Computed values

compound	space group	system	method	remark	result
orthorhombic CaZnSi2	Cmcm	-	r2SCAN	-	interband imaginary permittivity ε″ at 0.5 eV 41; interband imaginary permittivity ε″ at 0.75 eV 27; interband imaginary permittivity ε″ at 1 eV 20; interband imaginary permittivity ε″ at 1.25 eV 15; interband imaginary permittivity ε″ at 1.5 eV 15; interband imaginary permittivity ε″ at 2 eV 17
Pm-3m SrTiO3(100) on Fm-3m Ba2MgWO6(100)	-	-	r2SCAN+rVV10 with HSE06 band edges	-	VBO (film − the substrate) 0.505 eV; CBO (film − the substrate) -0.449 eV
Mg3HgCl8	R-3m	-	r2SCAN+rVV10 shifted to the HSE06 gap	-	RI (long-wavelength limit) 1.79; high-frequency dielectric constant ε_∞ 3.19; refractive index at 589 nm 1.82; Δn(λ → ∞) 0.046; birefringence at 589 nm 0.051; Abbe number (ν_d) 36
Lu(NO3)(OH)2	P21	-	r2SCAN+rVV10	-	distance to the convex hull 0.0 meV per atom; atomization energy per atom 4.80 eV atom⁻¹; mass density 5.42 g/cc
monoclinic Ca3Ag4Sn2	C2/m	-	r2SCAN	-	unscreened plasma energy of the conduction electrons 3.83 eV; smallest principal Drude plasma energy ħω_p 2.95 eV; lowest plasmon frequency 10.93 eV; negative of the ratio of the real to the imaginary part of the permittivity at 633 nm 0.19; solar absorptivity of the opaque material 41 %; visible light transmittance of a 10 nm film 28 %
tetragonal Sc2ZrIn3	P4/mmm	-	r2SCAN	-	unscreened plasma energy of the conduction electrons 3.84 eV; smallest principal Drude plasma energy ħω_p 2.98 eV; lowest plasmon frequency 13.55 eV; solar absorptivity of the opaque material 48 %; visible light transmittance of a 10 nm film 26 %; hyperbolic window width 0.00 eV
cubic Ir(111) on a hexagonal BN(0001) substrate	-	-	r2SCAN+rVV10	-	shortest distance across the interface 3.30 angstrom; dipole-induced potential shift at the interface 1.02 eV
amorphous SiO2	-	Rh atom occupying a Si site (RhSi), mean over sites	HSE06	this method failed its lab check; a learned potential made the glass; HSE06 spreads holes too much in silica	U_eff = E(q+1) + E(q−1) − 2E(q) at q = 0 2.08 eV; U_eff = E(q+1) + E(q−1) − 2E(q) at q = -1 2.36 eV